Calculated properties

HfVPd10 in C2/m, No. 12 was studied in PBEsol, where its unit cell volume (24 atoms) equals 352.9 Å³.

Within SevenNet-0 (machine-learned potential), GaPOS3 in P1, No. 1 is found to have a unit cell volume of 129.9 Å³ and a number of atoms in the cell of 6.

Within r²SCAN, HfVInC in P-6m2, No. 187 is found to have a unit cell volume of 124.2 Å³ and a number of formula units Z of 2.

Within PBE+D3(BJ), NbReS4 in P-3m1, No. 164 is found to have a unit cell volume (Z = 2) of 214.8 Å³.

Within r²SCAN+rVV10, CaBi2O4 in C2/m is found to have a unit cell volume of 469.3 Å³ and a number of formula units Z of 4.

Within HISS, Ir4P4Te3S in R3, No. 146 is found to have a unit cell volume (hexagonal axes) of 626.1 Å³, a number of atoms in the cell of 36 and a volume per atom of 17.39 Å³.

Li2CuSb in F-43m, No. 216 was studied in HSE06, where its unit cell volume equals 252.6 Å³ and its number of atoms in the cell equals 16.

Within SevenNet-0 (machine-learned potential), Sc3O in R-3c is found to have a unit cell volume (hexagonal axes) of 433.1 Å³, a number of formula units Z of 6 and a volume per atom of 18.05 Å³.